DFT results

Crystal & Symmetry & System & Functional & Remark & Result & lab value \\
\hline
PtZr$_{6}$Br$_{15}$ & Im$\bar{3}$m & - & r2SCAN+rVV10 & - & V$_{zz}$(Pt) 0.00 ×10²¹ V/m²; V$_{zz}$(Zr) -5.50 ×10²¹ V/m²; EFG asymmetry (Zr) 0.00; absolute value of the nuclear quadrupole coupling constant of zirconium 23.4 MHz; Zr NQR frequency ν$_{NQR}$ (highest line) 7.03 MHz & - \\
CaC2 & P-1 & started as P-1 (form 2) & PBEsol+D3 & doubtful: it includes the strain energy of another functional's geometry & formation energy from the elements 0.08 eV per atom & CaC2 (C11, I4/mmm): formation enthalpy = -59.8 kJ/mol (298 K) \\
Yb(NH$_{2}$)$_{2}$ & I4$_{1}$/amd & - & r2SCAN & - & mean atoms-in-molecules (AIM) basin volume for Yb 15.4 Å^3; mean atoms-in-molecules (AIM) basin volume for N 16.9 Å^3; mean atoms-in-molecules (AIM) basin volume for H 4.8 Å^3 & - \\
SrAu6Al & P4/mmm & - & r2SCAN & - & absolute value of the nuclear quadrupole coupling constant of aluminum 0.509 MHz; Al NQR frequency ν$_{NQR}$ (highest line) 0.153 MHz & - \\
AgCuCdSiSe$_{4}$ & I$\bar{4}$ & Ag-on-Cd antisite & r2SCAN with HSE06 band edges & - & acceptor level (0/-1) above E$_{v}$ 0.10 eV; acceptor level (0/-1) below E$_{c}$ 1.27 eV & - \\
FeAuF$_{6}$ & R$\bar{3}$ & - & HSE06 & - & theoretical E$_{gap}$ 2.57 eV & - \\
PrNi2Bi2 & P4/nmm & - & r2SCAN & - & Pr 5d electron count per atom (filled states) 2.3; mean energy of the filled praseodymium 5d states measured from the Fermi level -2.37 eV; Ni 3d electron count per atom (filled states) 9.0; mean energy of the filled nickel 3d states measured from the Fermi level -1.69 eV; Bi 6s electron count per atom (filled states) 1.7; mean energy of the filled bismuth 6s states measured from the Fermi level -11.63 eV & - \\
Ag$_{2}$InGaSe$_{4}$(121) surface & I$\bar{4}$ & - & r2SCAN+rVV10 & - & surface energy per unit area 0.58 J/m^2 & - \\
monoclinic CuAl(001) deposited on cubic RhSi(110) & - & - & r2SCAN+rVV10 & - & separation work 2.65 J/m^2; shortest nearest-neighbor distance across the interface 2.26 angstrom; contact potential difference Φ(CuAl) − Φ(RhSi) -0.68 eV & - \\
R-3m RbLaS2(10-14) on Cm B4C(010) & - & - & r2SCAN+rVV10 with HSE06 band edges & - & band offset VBM(RbLaS$_{2}$) − VBM(B$_{4}$C) -0.676 eV; band offset CBM(RbLaS$_{2}$) − CBM(B$_{4}$C) -1.03 eV & - \\
VClBr3 & Pmn21 & at 4 GPa & SCAN+rVV10 & - & max. atomic spin moment m$_{s}$ 1.070 μB & - \\
LaGaZrO$_{5}$ & C2/c & - & r2SCAN shifted to the HSE06 gap & - & long-wavelength refractive index 1.94; electronic part of the relative permittivity (ε$_{el}$) 3.77; index of refraction n for 589 nm light 1.97; birefringence in the long-wavelength limit 0.061; 589 nm birefringence 0.062; V$_{d}$ 41 & - \\
1L-MoTe$_{2}$/IrO$_{2}$(110) interface & - & - & r2SCAN+rVV10 with HSE06 band edges & this method failed a lab check: a barrier's change between two contacts, against spectra & electron Schottky barrier 1.35 eV; hole Schottky barrier 0.026 eV & - \\
Sr$_{2}$Hf$_{3}$O$_{8}$ & C2/m & substitutional Al on the Hf site, 4h position, fractional coordinates 0, 0.26, 0.5 & r2SCAN with HSE06 band edges & further charges may be stable & no. of unpaired e⁻ (charge +2) 1; no. of unpaired e⁻ (charge 0) 1; no. of unpaired e⁻ (charge -1) 0.00 & - \\
DyCuW$_{2}$O$_{8}$ & P$\bar{1}$ & conduction electrons & r2SCAN + spin-orbit coupling & The undoped crystal's own electrons and holes change the coefficient by 10 μV/K or more up to 10¹⁸ per cm³ at 900 K, and the second set's often at heavier doping and lower temperature too. Those values hang on the gap, and on giving electrons and holes the same relaxation time. r2SCAN usually makes a gap too narrow. In the DFT code and without spin-orbit coupling, HSE06 gives these bands a gap of 2.37 eV & Seebeck coefficient at 300 K and a carrier concentration of 1e+18 cm⁻³ -627 uV/K; Seebeck coefficient at 300 K and a carrier concentration of 1e+19 cm⁻³ -429 uV/K; Seebeck coefficient at 300 K and a carrier concentration of 1e+20 cm⁻³ -234 uV/K; Seebeck coefficient at 300 K and a carrier concentration of 1e+21 cm⁻³ -75 uV/K & - \\
SrZn(SeO$_{4}$)$_{2}$ & R$\bar{3}$ & - & r2SCAN & - & mean atoms-in-molecules (AIM) charge on Sr 1.72 e; mean atoms-in-molecules (AIM) charge on Zn 1.47 e; mean atoms-in-molecules (AIM) charge on Se 2.94 e; mean atoms-in-molecules (AIM) charge on O -1.13 e & - \\
Cu(111)/Y$_{2}$SiO$_{5}$(001) interface & - & - & r2SCAN+rVV10 & this method failed a lab check: a work of adhesion's change between two substrates & ideal work of separation (W$_{sep}$) 0.91 J/m^2; min(W$_{sep}$, 2γ_metal) 0.91 J/m^2; wetting angle 121 degrees & - \\
Pd2NiAu & P4/mmm & (110) surface, 5.9 Å film & GAM & - & electronic DOS in a window of about ±0.2 eV centered on the Fermi energy 1.393 states/eV per atom; DOS spin polarization near E$_{F}$ -78.06 %; max. atomic spin moment m$_{s}$ 1.004 μB & - \\
1L-arsenene/AuAl$_{2}$(111) interface & - & - & r2SCAN+rVV10 with HSE06 band edges & this method failed a lab check: a barrier's change between two contacts, against spectra & electron Schottky barrier 0.627 eV; hole Schottky barrier 1.48 eV & - \\
LaAl(BO3)2 & R-3 & - & r2SCAN & - & La RMS displacement per axis at 298 K 0.090 angstrom; Al RMS displacement per axis at 298 K 0.069 angstrom; B RMS displacement per axis at 298 K 0.075 angstrom; O RMS displacement per axis at 298 K 0.091 angstrom & - \\
Ga2TeSe2 & I41md & Se on Te's site, in the growth that favours it most & r2SCAN+rVV10 with HSE06 band edges & further charges may be stable & formation energy with the Fermi level at midgap 0.18 eV & - \\
La$_{2}$Rh$_{2}$Ga(001) surface & Cmce & top layer half a plane of La, then Ga & r2SCAN & - & work function φ 3.12 eV & - \\
MgPt$_{2}$Zn$_{3}$ & P6/mmm & - & HISS & - & lowest zone-center optical phonon frequency (negative if imaginary) 48.20 1/cm & - \\
KNaNbOF5 & P4/nmm & - & r2SCAN & - & ΔE(VB1–VB2) 0.00 eV & - \\
Pb7SnS8 & P4/mmm & - & HSE06 & - & theoretical E$_{gap}$ 0.39 eV & - \\
Mg3HgO4 & Pmn21 & - & r2SCAN & - & rms displacement of O along the a axis at 298 K 0.086 angstrom; b-axis RMS displacement of O at 298 K 0.086 angstrom; √⟨u_c²⟩ of O at 298 K 0.090 angstrom & - \\
Li$_{3}$Pa$_{2}$TiSe$_{6}$ & C2/m & - & r2SCAN & - & nearest-neighbour Li–Se distance 2.69 angstrom; nearest-neighbour Ti–Se distance 2.73 angstrom; nearest-neighbour Pa–Se distance 2.81 angstrom & - \\
TiMnRhSi & F-43m & - & r2SCAN & - & max. thickness-shear k² 0.6 %; largest effective transverse piezoelectric coefficient of a clamped film 0.71 C/m2; largest energy harvesting figure of merit e$_{31}$,f²/ε 1.1 GPa & - \\
Sc2CoNi & P4/mmm & - & r2SCAN & - & spontaneous magnetization 0.14 T; spin polarization at E$_{F}$ 42 % & - \\
PNF$_{2}$ & Cmc2$_{1}$ & - & r2SCAN+rVV10 & - & centroid of the P-projected phonon DOS 629 1/cm; centroid of the N-projected phonon DOS 679 1/cm; centroid of the F-projected phonon DOS 363 1/cm & - \\
BaRhSb2 & Cmcm & - & r2SCAN+rVV10 & - & intraband plasma frequency 3.57 eV; r.m.s. Fermi speed 5.54 ×10⁵ m/s; λ × ρ$_{0}$ 23.0 ×10⁻¹⁶ Ω m²; minimum plasma frequency 2.65 eV; ħω_p (max) 4.43 eV; ρ × λ (best axis) 16.0 ×10⁻¹⁶ Ω m² & - \\
In$_{5}$As$_{3}$Se$_{3}$ & Pmm2 & p-type conduction & r2SCAN + spin-orbit coupling & The undoped crystal's own electrons and holes change the coefficient by 10 μV/K or more up to 10¹⁹ per cm³ at 600 K and up to 10¹⁹ at 900 K, and the second set's often at heavier doping and lower temperature too. Those values, of which some even have their sign reversed, hang on the gap, and on giving electrons and holes the same relaxation time. r2SCAN usually makes a gap too narrow. HSE06 gives these bands a gap of 0.85 eV & peak thermoelectric power factor per relaxation time at 300 K 5.7 ×10¹⁰ W/(m K² s); peak thermoelectric power factor per relaxation time at 600 K 11 ×10¹⁰ W/(m K² s); peak thermoelectric power factor per relaxation time at 900 K 17 ×10¹⁰ W/(m K² s) & - \\